ScHfSi2 in Amm2
functional: derived from the RPA on the volume (on r²SCAN's orbitals)
RPA mass density: 6.70 g/cm3